Computed values

r²SCAN+rVV10 gives monoclinic HgCdO2 (100) on a rhombohedral Bi2Se3 (0001) substrate a work per unit area to separate the interface into two free surfaces of 0.44 J/m², a shortest interatomic distance across the interface of 2.91 Å and an interfacial dipole energy of 0.21 eV. HSE06 gives Rb3LaPm2O6 in No. 12 (remark: 4f levels left out) a calculated bandgap energy of 4.86 eV. r2SCAN gives ordered Sr1.5Ca0.5AuZn3 in No. 6 a formation enthalpy of -0.43 eV atom⁻¹. HSE06 gives Dy on the Zn site (Dy(Zn)) in ZnRhF5 in No. 15 (remark: further charges may be stable; 4f levels left out) a (+/0) donor level above the valence band of 2.52 eV and a (+/0) donor level below the conduction band of 0.71 eV. r²SCAN+rVV10 gives BaZrSe2S in No. 123 a sulfur 3p band centre (filled states only, valence band top at zero) of -2.52 eV. HSE06 predicts that SrZnAsF in P4/nmm has a cell volume per atom of 19.4 Å³/atom. r²SCAN+rVV10 with HSE06 band edges predicts that cubic BP (110)/monoclinic Bi2O3 (11-1) has a VBM of the film relative to the substrate of 1.30 eV. HSE06 gives C10H16Cu3N10Zn in P-1 a calculated bandgap energy of 3.59 eV. r2SCAN predicts that Ba2ReO3N in No. 63 has a ħω_p of 2.78 eV, a √⟨v_F²⟩ of 3.87 ×10⁵ m/s, a ρλ of 30.8 ×10⁻¹⁶ Ω m², a minimum plasma frequency of 0.76 eV, a ħω_p (max) of 4.21 eV and a ρλ product along the best axis of 15.8 ×10⁻¹⁶ Ω m². r²SCAN+rVV10 gives NH4InI4 in No. 88 a calculated lowest direct bandgap of 2.43 eV and a calculated band gap including spin-orbit coupling of 2.22 eV. r2SCAN predicts that a FeCoBe2(100) slab in No. 139 has a work function Φ of 4.55 eV. r2SCAN gives LaFeSi in No. 187 a cell volume per atom of 22.2 Å³/atom. r2SCAN predicts that ordered Cu3PSe2.5S1.5 in No. 6 has a r2SCAN-calculated ε_inf of 10.39. r2SCAN predicts that CoPt in No. 63 has a stiffness matrix element C44 of 90.3 GPa, a stiffness matrix element C55 of 82.6 GPa and a stiffness matrix element C66 of 40.7 GPa. r2SCAN predicts that KPH2S4 in No. 23 has a distance to the convex hull of 57 meV atom⁻¹, a cohesive energy E_c of 3.09 eV atom⁻¹ and a crystallographic density D_x of 2.06 g/cc. r2SCAN gives LiAc2TaS6 in No. 148 a ⟨V_Bader⟩(Li) of 3.3 Å³, a ⟨V_Bader⟩(Ac) of 24.7 Å³, a ⟨V_Bader⟩(Ta) of 11.5 Å³ and a ⟨V_Bader⟩(S) of 26.8 Å³. r2SCAN gives ordered ScSe0.25S0.75 in No. 221 a ⟨V_Bader⟩(Sc) of 11.0 Å³, a ⟨V_Bader⟩(Se) of 27.0 Å³ and a ⟨V_Bader⟩(S) of 25.4 Å³. r²SCAN+U gives hexagonal perovskite barium nickel trioxide a formation enthalpy of -1.88 eV atom⁻¹. r2SCAN gives monoclinic dilithium hexafluorozirconate in No. 14 a stiffness matrix element C11 of 139 GPa, a stiffness matrix element C12 of 53.2 GPa, a stiffness matrix element C13 of 46.5 GPa, a stiffness matrix element C22 of 98.9 GPa, a stiffness matrix element C23 of 29.4 GPa and a stiffness matrix element C33 of 115 GPa. r²SCAN0 predicts that RbTlPdF3Br in No. 6 has an energy of mixing ΔE_mix (reference states: Rb2PdF3Br and Tl2PdF3Br, both in space group Amm2) of -0.095 meV atom⁻¹. HSEsol predicts that Zn7AlSn8As16 in No. 82 has a calculated bandgap energy of 0.00 eV. r2SCAN predicts that Na2LuMoO4(PO4) in Ibca has a distance to the convex hull of 19 meV atom⁻¹, a cohesive energy E_c of 5.63 eV atom⁻¹ and a crystallographic density D_x of 4.35 g/cc. HSE06 gives CaRu2GeAs in No. 107 a cell volume per atom of 17.8 Å³/atom. PBEsol predicts that La2MnRh4B4 in C2/m has a cell volume per atom of 13.7 Å³/atom.